Formula; Space group; System; Method; Remark; Result
ordered BaSe0.25S0.75; No. 65; sulfur antisite on the selenium site, in the growth limit that most favours this defect; r2SCAN+rVV10 with HSE06 band edges; Its formation energy is below zero at every Fermi level, so either the crystal takes up this defect in bulk, or a competing phase that would limit it isn't listed; "ΔEf(q = +2) with the Fermi energy at the VBM 0.32 eV; ΔEf(q = +1) with the Fermi energy at the VBM -0.32 eV; ΔEf(q = 0) with the Fermi energy at the VBM -0.22 eV"
Sr3CoN3; No. 176; -; r2SCAN meta-GGA; -; magnetic moment 0.00 μ_B/atom
Pb2O3; No. 14; (001) slab, t_film = 7.2 Å; HSE06 hybrid DFT; -; surface ionization energy 6.10 eV
Sc2N; P63mc; -; r2SCAN meta-GGA; -; bulk elastic modulus 104 GPa
Li3MoO3F3; R3; +2% biaxial strain in the (0001) plane; DFT (PBEsol); without LO-TO splitting; top zone-centre optical mode 908 1/cm
Sr3Co2NbO9; No. 5; -; r2SCAN+U and HSE06; -; static k value 61.1
Co3Ge2; No. 166; -; r2SCAN meta-GGA; -; volume per atom 13.0 Å³/atom
LuVO4; C2/c; Re substituting for Lu, 1 in 4; HSE06 hybrid DFT; -; substitution energy E_sub 8.62 eV
TaAu5; C2/m; (100) surface, 11.9 Å film; HSE06 hybrid DFT; -; vacuum work function 4.40 eV
Cd5Al2Te8; No. 119; -; r2SCAN+rVV10 with the gap of HSE06, with independent particles; -; "largest principal static electronic refractive index n(0) 2.70; single-oscillator energy E0 4.7 eV"
2H-TaS2; P63/mmc; -; HSEsol; doubtful: it includes the strain energy of another functional's geometry; ΔE relative to Fmm2 -2.83 meV atom⁻¹
CdI2-type VI2; No. 164; -; GW (G0W0 from r2SCAN); -; "computed lowest direct bandgap 3.25 eV; computed SOC-corrected band gap 3.14 eV; QP renormalization factor Z_VBM 0.69; quasiparticle renormalization factor Z at the CBM 0.70"